[r2SCAN+U] monoclinic Co2BiBP2O10 in P21/m: B a-axis RMS displacement at 298 K = 0.069 angstrom, √⟨u_b²⟩ of B at 298 K = 0.072 angstrom, rms displacement of B along c at 298 K = 0.071 angstrom, P a-axis RMS displacement at 298 K = 0.066 angstrom, √⟨u_b²⟩ of P at 298 K = 0.059 angstrom, rms displacement of P along c at 298 K = 0.063 angstrom